With PBEsol+DMFT, we obtain for Co2AgCu in R3m an electronic heat capacity coefficient γ of 48.80 mJ/(mol K²).